First-principles data

Pb2LaF7 (space group I4), element: F, temperature: 800, vacancies: 0; PET-MAD corrected by r2SCAN, by classical dynamics (remark: an upper limit); log10 of F's tracer diffusion coefficient (or its upper limit) at 800 K in the perfect crystal, in dynamics under a potential corrected by DFT -6.11 cm²/s; log ionic conductivity of F (or its upper limit) at 800 K in the perfect crystal -0.80 log₁₀ of S/cm